## BaFeRuO6 (space group P312)
r2SCAN+SOC results
remark: other calculations of this phase find no net moment
net moment: 5.95 μB/formula unit

## CuBe4CoO6 (space group R-3m)
r2SCAN+U results
net moment: 0.00 μB/formula unit

## Cr11Si24S (space group F222)
r2SCANh results
net moment: 0.00 μB/formula unit

## Li2BiIO5 (space group P212121)
r2SCAN results
net moment: 0.00 μB/formula unit

## Co2Rh3Pt2 (space group C2/m)
PBEsol results
remark: another spin order may be lower
net moment: 4.97 μB/formula unit

## SmNi2P2 (space group Fmmm)
MS0 results
remark: doubtful: the run may have ended in a false, metastable or unconverged electronic or spin state; another spin order may be lower
net moment: 1.10 μB/formula unit

## Sr4MnPdO8 (space group Cmmm)
r2SCAN+U results
net moment: 3.14 μB/formula unit

## Mo6AgC (space group R-3)
r2SCAN results
net moment: 0.00 μB/formula unit

## zinc selenate (space group I-4)
r2SCAN results
net moment: 0.00 μB/formula unit

## CsCdP (space group P63/mmc)
r2SCAN+rVV10 results
net moment: 0.00 μB/formula unit

## Mg2SbH (space group R-3m)
r2SCAN results
net moment: 0.00 μB/formula unit

## ZrAl3-type Pd3In
BEEF-vdW results
net moment: 0.00 μB/formula unit

## CsCl-type cobalt monosilicide (space group Pm-3m)
PBE results
net moment: 0.63 μB/formula unit

## Cs3CuRhO5 (space group C2/m)
r2SCAN results
net moment: 0.00 μB/formula unit

## Y3AgCuAuTe6 (space group P3)
HSE06 results
net moment: 0.00 μB/formula unit

## Lu4Os7Ge6 (space group Im-3m)
r2SCAN results
net moment: 1.48 μB/formula unit